[r2SCAN meta-GGA] BaCuPd2F8 (space group P-1): unit cell volume = 178.4 Å³, number of atoms in the cell = 12
[r2SCAN meta-GGA] Al2CuLiSe4 (space group I-4): cell volume = 355.9 Å³, number of formula units Z = 2
[r2SCAN+D3(BJ)] AgBeCuS4Si (space group I-4): volume of the conventional unit cell (16 atoms) = 281.3 Å³
[DFT (PBEsol)] Cr3Re7 (space group P3m1): unit cell volume (Z = 1) = 137.5 Å³